Computed values

potassium palladium mercury hydride (K2PdHgH6) in Fm-3m / r²SCAN shifted to the HSE06 gap / 589 nm absorption coefficient due to k-conserving transitions 28 per μm / η_max of an ideal 0.5 μm thick solar cell (direct transitions only) 30.6 %
cesium thallium cobalt fluoride (Cs2TlCoF6) in Immm / r²SCAN+U shifted to the HSE06 gap / 589 nm absorption coefficient due to k-conserving transitions 0.00 per μm / η_max of an ideal 0.5 μm thick solar cell (direct transitions only) 8.7 %
K2BiNpO6 in Fm-3m / r²SCAN shifted to the HSE06 gap + SOC / 589 nm absorption coefficient due to k-conserving transitions 0.44 per μm / η_max of an ideal 0.5 μm thick solar cell (direct transitions only) 9.6 %
TiFeIrAl intermetallic in F-43m / r²SCAN shifted to the HSE06 gap / 589 nm absorption coefficient due to k-conserving transitions 13 per μm / η_max of an ideal 0.5 μm thick solar cell (direct transitions only) 25.3 %
rubidium tantalum iodide (RbTaI6) in F-43m / r²SCAN+rVV10 shifted to the HSE06 gap / 589 nm absorption coefficient due to k-conserving transitions 9.6 per μm / η_max of an ideal 0.5 μm thick solar cell (direct transitions only) 25.7 %
strontium copper oxide (SrCu3O4) in Pm-3n / r²SCAN shifted to the HSE06 gap / 589 nm absorption coefficient due to k-conserving transitions 0.00 per μm / η_max of an ideal 0.5 μm thick solar cell (direct transitions only) 7.9 %
zinc manganese chromium selenide (ZnMnCr4Se8) in F-43m / r²SCAN shifted to the HSE06 gap / 589 nm absorption coefficient due to k-conserving transitions 6.1 per μm / η_max of an ideal 0.5 μm thick solar cell (direct transitions only) 12.8 %
TaK3Po4 in I-43m / r²SCAN shifted to the HSE06 gap + SOC / 589 nm absorption coefficient due to k-conserving transitions 16 per μm / η_max of an ideal 0.5 μm thick solar cell (direct transitions only) 31.7 %